TlPF$_4$ (space group C2, no. 5) by DFT (r2SCAN) → cell volume 217.7 Å³, number of formula units Z 2
NbGaSi (space group Fdd2, no. 43) by DFT (r2SCAN) → cell volume 372.7 Å³, number of formula units Z 8